Computed values

Pd<sub>2</sub>Sb [#9], As on the Sb site (9-fold site), substitution level 1/12 by DFT (PBEsol) => density of states within about 0.4 eV of the Fermi level 0.291 states/eV per atom
Nb2WAl [P4/mmm] by optB88-vdW => density of states within about 0.4 eV of the Fermi level 0.766 states/eV per atom
Ca<sub>2</sub>La<sub>3</sub>Sn<sub>3</sub> [#193], neutral vacancy on the Sn sublattice, 32-atom supercell by r2SCAN meta-GGA (remark: doubtful: the average over energy may be far from the value at the Fermi level itself, and can even change the other way) => density of states within about 0.4 eV of the Fermi level 0.555 states/eV per atom
MgIn<sub>2</sub>Bi [#123], neutral vacancy on the Bi sublattice, 32-atom supercell by DFT-LDA => density of states within about 0.4 eV of the Fermi level 0.478 states/eV per atom